DFT results

MgTi2O2(PO4)2 (P21/c), O vacancy, site 4e at 0.23 0.16 1.0, in the growth that favours it most | r²SCAN with HSE06 band edges (remark: further charges may be stable) | formation energy with Fermi level in mid gap -0.56 eV
CuMg$_2$InS$_4$ (I-42m), substitutional Zn on the Cu site (Zn$_{Cu}$), at the chemical potential limit most favorable to the defect | r²SCAN with HSE06 band edges (remark: further charges may be stable) | formation energy with Fermi level in mid gap -0.01 eV
KSb (P2$_1$/c), substitutional O on the Sb site (O$_{Sb}$), lattice site 4e (0.32, 0.6, 0.29), growth environment where the defect forms most readily | r²SCAN+rVV10 with HSE06 band edges | formation energy with Fermi level in mid gap 1.74 eV
Mg$_3$N$_2$ (Ia-3), H interstitial (H$_{i}$), at the chemical potential limit most favorable to the defect | r²SCAN with HSE06 band edges | formation energy with Fermi level in mid gap 0.42 eV